First-principles data

crystal  space group  theory  result
AuBaO2  C2/m, #12  r²SCAN  rms displacement at 298 K (Ba, a) 0.093 Å; rms displacement at 298 K (Ba, b) 0.134 Å; rms displacement at 298 K (Ba, c) 0.101 Å; rms displacement at 298 K (Au, a) 0.080 Å; rms displacement at 298 K (Au, b) 0.091 Å; rms displacement at 298 K (Au, c) 0.114 Å
CaSrGe  Pnma, #62  r²SCAN  rms displacement at 298 K (Sr, a) 0.115 Å; rms displacement at 298 K (Sr, b) 0.127 Å; rms displacement at 298 K (Sr, c) 0.117 Å; rms displacement at 298 K (Ca, a) 0.116 Å; rms displacement at 298 K (Ca, b) 0.103 Å; rms displacement at 298 K (Ca, c) 0.108 Å